[r2SCAN+rVV10] P41212 SiO2(001) on P42/mnm MoO2(001) (remark: this method missed its lab check): electronic permittivity of the film along the normal = 2.25
[r2SCAN+rVV10] Al₂O₃(0001) [R3̄c]/monolayer MoS₂ stack (remark: this method missed its lab check): electronic permittivity of the film along the normal = 3.09
[r2SCAN+rVV10] Zr₃GeO₈(101) [I4̄2m]/WN(0001) [P6̄m2] stack (remark: this method missed its lab check): electronic permittivity of the film along the normal = 4.86
[r2SCAN+rVV10] LaLuO₃(100) [Pnma]/NiAl(110) [Pm3̄m] stack (remark: this method missed its lab check): electronic permittivity of the film along the normal = 4.44
[r2SCAN+rVV10] Pnma YScO3(001) on Fm-3m Ag(110) (remark: this method missed its lab check): electronic permittivity of the film along the normal = 4.44